DFT results

Compound & Symmetry & Case & Functional & Remark & Result \\
\hline
C12H12Cl2N2O3 & P-1, triclinic & - & r2SCAN+rVV10 & - & energy above hull 325 meV/atom; cohesive energy 4.78 eV/atom; density 1.61 g/cm³ \\
Co5Sc2B4 & Fmmm, orthorhombic & - & DFT (r2SCAN) & - & nearest neighbours (Co–B) 1.94 Å; nearest neighbours (Sc–B) 2.71 Å \\
PtCa2Se & P4/mmm, tetragonal & - & DFT-PBEsol & - & lowest optical phonon at the zone centre (negative if imaginary) 40.88 cm⁻¹ \\
Cu3Se2O6Cl2 & P-1, triclinic & - & DFT (r2SCAN) & - & elastic constant (C44) 8.9 GPa; elastic constant (C55) 27.1 GPa; elastic constant (C66) 11.3 GPa; elastic constant (C14) 4.2 GPa; elastic constant (C15) -13.5 GPa; elastic constant (C16) 0.2 GPa \\
ZnPtMg & Cmcm, orthorhombic & - & DFT (r2SCAN) & - & bulk modulus 102 GPa \\
Nb2AuGa3 & P63/mmc & - & DFT (r2SCAN) & - & mean interband ε2 from 800 to 2500 nm 37 \\
NiHg2Rb3Cl9 & P-3m1, trigonal & - & r2SCAN+U+rVV10 & - & electrons per atom (filled shells, Cl 3p) 5.7; band centre from the valence band top (filled shells, Cl 3p) -1.91 eV \\
FeCoF4 & P21/c, monoclinic & - & hybrid DFT (HSE06) & - & sizes of the largest moments within atomic spheres (Fe) 3.46 μB; sizes of the largest moments within atomic spheres (Co) 2.65 μB \\
PdNi3TiZr2As4 & Pm, monoclinic & - & r2SCAN+SOC & The undoped crystal's own electrons and holes change the coefficient by 10 μV/K or more up to 10²⁰ per cm³ at 300 K, up to 10²¹ at 600 K and up to 10²¹ at 900 K, and the second set's often at heavier doping and lower temperature too. Those values, of which some even have their sign reversed, hang on the overlap, and on giving electrons and holes the same relaxation time. r2SCAN can close a real gap. HSE06 gives these bands no gap & undoped Seebeck coefficient (300 K) -3 μV/K; undoped Seebeck coefficient (600 K) -10 μV/K; undoped Seebeck coefficient (900 K) -13 μV/K \\
ZrInCuSe3 & P21/m, monoclinic & - & DFT (r2SCAN) & - & mean electron effective mass 0.70 electron masses \\
vacancy-ordered double perovskite HfCs2I6 & - & electron transport & HSE06+SOC & - & Seebeck coefficient at 600 K (doping 1e+18 per cm³) -728 μV/K; Seebeck coefficient at 600 K (doping 1e+19 per cm³) -529 μV/K; Seebeck coefficient at 600 K (doping 1e+20 per cm³) -331 μV/K; Seebeck coefficient at 600 K (doping 1e+21 per cm³) -132 μV/K \\
Rh2SrBa3O9 & P-3m1, trigonal & at 6 GPa & DFT (r2SCAN) & - & change in volume -5.665 % \\
Cu5Pt7 & P3m1 & - & DFT-PBEsol & - & volume 13.8 Å³ per atom \\
V2SrO4Se2 & P1, triclinic & - & DFT (r2SCAN) & - & formation energy -2.22 eV per atom \\
Al5CuW2 & P4/mmm, tetragonal & - & DFT (r2SCAN) & - & mean interband ε2 from 800 to 2500 nm 8.7 \\
MoNb2Ti & F-43m, cubic & - & DFT (r2SCAN) & - & bulk modulus 177 GPa \\